According to DFT (r2SCAN), the (10$\bar{1}$2) SrPdP surface (P6$_{3}$/mmc, No. 194) (PdP-terminated, with 2 Sr beneath) has a directionally averaged tensile surface stress of 0.4 N/m. At the r²SCAN+rVV10 level, the (110) Pb$_{9}$O$_{4}$Br$_{10}$ surface (P4/n, No. 85) (terminated by half a layer of PbBr, with Br beneath) shows a directionally averaged tensile surface stress of 0.1 N/m. At the r²SCAN+rVV10 level, a (001)-oriented surface of K2P2S7Sm (C2) (K-terminated, with S beneath) (remark: 4f levels left out) shows a directionally averaged tensile surface stress of 0.0 N/m. According to DFT (r2SCAN), the (10$\bar{1}$0) Zr$_{5}$Ga$_{3}$ surface (P6$_{3}$/mcm, No. 193) (Ga-terminated, with Zr beneath) has a directionally averaged tensile surface stress of 2.8 N/m. According to r²SCAN+rVV10, the (112) PrAuSb$_{2}$ surface (P4/nmm, No. 129) (Sb-terminated, with Pr$_{2}$Au$_{2}$Sb$_{2}$ beneath) has a directionally averaged tensile surface stress of 1.4 N/m. At the DFT (r2SCAN) level, the (001) Y$_{2}$Fe$_{2}$B$_{2}$C surface (C2/m, No. 12) (Y-terminated, with B beneath) shows a directionally averaged tensile surface stress of 0.7 N/m. According to r²SCAN+rVV10, the (001) In$_{2}$BiAs surface (I$\bar{4}$2d, No. 122) (terminated by half a layer of In, with BiAs beneath) has a directionally averaged tensile surface stress of 0.6 N/m. According to r²SCAN+rVV10, the (110) surface of K2MnS2 (Ibam) (ending in K over S) has a directionally averaged tensile surface stress of 0.2 N/m.